First-principles data

tetragonal W2Tc5Ge2 (I4mm)
functional: r2SCAN with the coupling to phonons
electronic specific heat coefficient γ calculated with r2SCAN: 17.03 mJ/(mol K²)

HfNb5C4 (C2/m)
functional: r2SCAN with the coupling to phonons
electronic specific heat coefficient γ calculated with r2SCAN: 11.35 mJ/(mol K²)

monoclinic Sc2Hf3N4 (C2/m)
functional: r2SCAN with the coupling to phonons
electronic specific heat coefficient γ calculated with r2SCAN: 10.51 mJ/(mol K²)

tetragonal ErPd5As (P4/mmm)
functional: r2SCAN with the coupling to phonons
electronic specific heat coefficient γ calculated with r2SCAN: 4.94 mJ/(mol K²)

orthorhombic Y2PaRu2 (Fdd2)
functional: r2SCAN with the coupling to phonons
electronic specific heat coefficient γ calculated with r2SCAN: 28.97 mJ/(mol K²)

rhombohedral In11S16 (R-3m)
functional: r2SCAN with the coupling to phonons
electronic specific heat coefficient γ calculated with r2SCAN: 12.07 mJ/(mol K²)

ScHfN2 (R-3m)
functional: r2SCAN with the coupling to phonons
electronic specific heat coefficient γ calculated with r2SCAN: 2.94 mJ/(mol K²)

rhombohedral Ti2Mo2C3 (R-3m)
functional: r2SCAN with the coupling to phonons
electronic specific heat coefficient γ calculated with r2SCAN: 12.28 mJ/(mol K²)

cubic HoMgRuH6 (F-43m)
functional: r2SCAN with the coupling to phonons
electronic specific heat coefficient γ calculated with r2SCAN: 13.23 mJ/(mol K²)

hexagonal Cu2GeSb (P-6m2)
functional: r2SCAN with the coupling to phonons
electronic specific heat coefficient γ calculated with r2SCAN: 5.12 mJ/(mol K²)

monoclinic TiV5C6 (C2/m)
functional: r2SCAN with the coupling to phonons
electronic specific heat coefficient γ calculated with r2SCAN: 27.52 mJ/(mol K²)

PrPdAl (P-62m)
functional: r2SCAN with the coupling to phonons
electronic specific heat coefficient γ calculated with r2SCAN: 6.19 mJ/(mol K²)

hexagonal Nb5C4N (P-6m2)
functional: r2SCAN with the coupling to phonons
electronic specific heat coefficient γ calculated with r2SCAN: 11.06 mJ/(mol K²)